Calculated properties

MgLaCu (P-62m) / DFT-PBEsol / volume of the conventional unit cell (9 atoms) 205.3 Å³ / volume per atom 22.81 Å³
VPaO5 (Pma2) / r2SCAN+U / volume of the unit cell 188.7 Å³ / number of formula units Z 2
tetragonal perovskite strontium stannate / DFT-PBEsol / conventional cell volume 265.3 Å³ / number of atoms in the cell 20
NdCN2F (P-6m2) / r2SCANh / unit cell volume 73.25 Å³ / number of formula units Z 1
TiV9W2Si4 (P-4m2) / DFT-r2SCAN / unit-cell volume (16 atoms) 213.6 Å³
rock-salt LaP (Fm-3m) / BLYP / cell volume 233.4 Å³ / number of atoms in the cell 8
PdNi2Zn (P4/mmm) / DFT-PBEsol / unit cell volume 48.37 Å³ / number of formula units Z 1
SrLaSn8 (Amm2) / DFT-PBE / volume of the unit cell (20 atoms) 590.9 Å³
α-AlYbB4 / DFT-r2SCAN / unit cell volume (24 atoms) 237.6 Å³
C4H6O2 (P21/c) / r2SCAN+D3(BJ) / cell volume V (Z = 8) 802.2 Å³
SnCoNa2O4 (P2/m) / HISS / unit cell volume 90.17 Å³ / number of formula units Z 1
Bi2La3Se (P-3m1) / r2SCAN+rVV10 / cell volume V (Z = 1) 200.9 Å³
AlFeCo (I4mm) / revTPSS / unit cell volume (Z = 2) 69.29 Å³ / volume per atom 11.55 Å³
Cs2PbGeCl6 (Pc) / DFT-r2SCAN / unit cell volume (Z = 2) 670.8 Å³ / volume per atom 33.54 Å³
Cd5S3Se2 (Cm) / Stillinger-Weber (force field) / volume of the conventional unit cell (20 atoms) 518.9 Å³
SnSi4Ge4C (Cm) / DFT (LDA) / unit cell volume 382.6 Å³ / number of formula units Z 2 / volume per atom 19.13 Å³